Computed values

DFT (r2SCAN) run on GaNiLa2Se5 (Cmc21, #36) finished: minimum nickel–selenium bond distance d_min = 2.35 angstrom, minimum gallium–selenium bond distance d_min = 2.44 angstrom, minimum lanthanum–selenium bond distance d_min = 3.01 angstrom
r2SCAN+rVV10 run on KTlCdTe2 (C2/m) finished: minimum cadmium–tellurium bond distance d_min = 2.86 angstrom, minimum thallium–tellurium bond distance d_min = 3.21 angstrom, minimum potassium–tellurium bond distance d_min = 3.48 angstrom